Simulation summary

With r2SCAN+rVV10, we obtain for PtAgSb6 (C2/m, monoclinic) a DOS at EF of 0.43 per eV per atom.
Calculations on Cu3NiTe4 (I-42m, tetragonal) with r2SCAN+rVV10 yield a G of 9 GPa and an E-modulus of 25 GPa.
With r²SCAN, we obtain for WPt (Amm2) a min. optical phonon freq. at Γ (imag. as negative) of 114.6 cm-1.
With r2SCAN+rVV10, we obtain for (Ta2O5)0.39(TiO2)0.412(Nb2O5)0.081(SiO2)0.118 glass (remark: a learned potential made the glass) an average Born effective charge of Nb of 6.52 e, an average Born effective charge of O of -2.50 e, an average Born effective charge of Si of 4.17 e, an average Born effective charge of Ta of 6.42 e and an average Born effective charge of Ti of 4.98 e.